Simulation summary

AgCs5I4 (space group I4/mmm) was studied in r2SCAN+rVV10, where its basal-plane hole effective mass equals 0.72 m_e. Within DFT-r2SCAN, Hg2K6O (space group Fm-3m) is found to have a Hg 5d partial density of states at the Fermi level per eV per Hg atom of 0.002 and an O 2p partial density of states at the Fermi level per eV per O atom of 0.18. CsCdBiCl6 (space group P312) was studied in DFT-HSE06, where its volume per atom equals 36.9 Å3/atom. Be2LiNaAs2 (space group P-3m1) was studied in DFT-PBEsol, where its ΔEf equals -0.41 eV atom⁻¹. SnLa3K3S8 (space group R-3m) was studied in r2SCAN+rVV10, where its hull distance equals 65 meV/atom, its cohesive energy equals 4.72 eV atom⁻¹, its crystallographic density Dx equals 3.41 g cm⁻³ and its ΔEf with SOC equals -1.818 eV atom⁻¹. Au9PtPd2 (space group P4/mmm) was studied in DFT-r2SCAN, where its mean Pd Bader volume equals 15.3 Å³, its mean Pt Bader volume equals 17.3 Å³ and its mean Au Bader volume equals 17.2 Å³. Within r2SCAN+rVV10, a hexagonal Zr(0001)/cubic GaSb(111)A stack is found to have a shortest distance across the interface of 2.73 Å and an interface dipole (ID) of 0.36 eV. BaMg2P2O8 (space group R-3) was studied in DFT-r2SCAN, where its high-frequency dielectric constant equals 2.74, its ε0 − ε∞ equals 6.07, its refractive index equals 1.66, its refractive index anisotropy (Δn) equals 0.002, its optical reflectivity at photon energies below Eg equals 0.061 and its electronic polarizability equals 13.8 Å³ per formula unit. Within DFT-r2SCAN, Ga2CoCa (space group R-3m) is found to have an ε2 at 3 eV excluding the intraband (Drude) term of 4.2 and an ε2 at 5 eV excluding the intraband (Drude) term of 7.6. AlTlSSe (space group Pm) was studied in PET-MAD-S 1.6+D3(BJ) (machine-learned potential), where its softest optical mode frequency at q = 0 (negative if unstable) equals 33.18 1/cm. Within DFT-PBEsol, NdScO3 (space group Pnma) is found to have a bulk modulus B0 of 173 GPa. V13O16 (space group I-43m) was studied in r2SCAN, by a search for non-collinear orders, where its net magnetisation with non-collinear spins allowed equals 0.00 μB per formula unit.